At the r2SCAN+rVV10 level, ZrCuSiP (P4/nmm) shows a unit-cell volume of 120.8 Å³ and a number of atoms in the cell of 8.
At the SOGGA level, HfTiV10 (C2/m) shows a cell volume of 332.9 Å³ and a number of formula units Z of 2.
At the LDA+U level, rutile HfO2 shows a conventional cell volume (Z = 2) of 72.56 Å³.
At the r²SCAN level, KP2N3F2 (Pnc2) shows a cell volume (16 atoms) of 211.4 Å³.
According to LDA, Li6CuAl (P-6m2) has a conventional cell volume (8 atoms) of 120.8 Å³.
According to RPBE, CsCl-type CuTi has a conventional cell volume of 30.19 Å³ and a number of formula units Z of 1.
According to PET-MAD-S 1.6 (machine-learned potential), BeCdSSe (R3m) has a conventional cell volume (hexagonal axes) of 252.3 Å³ and a number of atoms in the cell of 12.
According to GGA-PBEsol, LaPtAs (P-6m2) has a cell volume (Z = 1) of 65.58 Å³ and a volume per atom of 21.86 Å³.